Calculated properties

Compound & Symmetry & Theory & Result \\
\hline
Ni3Li3Ga2 & Pmmm & PBEsol & unit-cell volume (8 atoms) 93.55 Å³ \\
NaMgSb & P4/nmm & r2SCAN+rVV10 & unit-cell volume 162.3 Å³; number of atoms in the cell 6; volume per atom 27.05 Å³ \\
RhAl$_{3}$ & Pm$\bar{3}$m & PBE & unit-cell volume (4 atoms) 58.15 Å³ \\
Al4AsSb3 & P-43m & PBEsol & unit-cell volume 220.0 Å³; number of atoms in the cell 8; volume per atom 27.49 Å³ \\
HfCo$_{3}$B & Pm$\bar{3}$m & HISS & unit-cell volume (5 atoms) 54.08 Å³ \\
LuOCl & R$\bar{3}$m & optB86b-vdW & unit-cell volume (hexagonal axes) 329.2 Å³; number of formula units Z 6 \\
Na$_{2}$C$_{13}$(BH$_{4}$) & P3 & r2SCAN+rVV10 & unit-cell volume (Z = 4) 746.4 Å³; volume per atom 9.330 Å³ \\
LuInAl2O6 & P-3m1 & HSE06 & unit-cell volume (10 atoms) 110.7 Å³ \\
Ni4Ga3Al & R3 & r2SCAN & unit-cell volume (hexagonal axes, 24 atoms) 291.6 Å³ \\
ZrPtSe$_{2}$Te$_{2}$ & Cm & rev-vdW-DF2 & unit-cell volume 306.2 Å³; number of formula units Z 2; volume per atom 25.52 Å³ \\
Sc$_{2}$FeRu$_{5}$Si$_{2}$ & P4/mbm & r2SCAN & unit-cell volume (Z = 2) 293.8 Å³ \\
Ge$_{5}$Si$_{3}$O$_{16}$ & Cmmm & r2SCAN & unit-cell volume 418.6 Å³; number of formula units Z 2; volume per atom 8.720 Å³ \\
Cd2PbHgSTe3 & Pm & HSE06 & unit-cell volume (Z = 1) 284.3 Å³; volume per atom 35.54 Å³ \\
Y$_{2}$Pd$_{2}$Al & C2/c & r2SCAN & unit-cell volume 417.0 Å³; number of atoms in the cell 20 \\
rocksalt GaN & Fm$\bar{3}$m & r2SCANh & unit-cell volume 74.24 Å³; number of atoms in the cell 8 \\
ZnBi$_{2}$O$_{6}$ & P4$_{2}$/mnm & PBE & unit-cell volume (18 atoms) 242.8 Å³ \\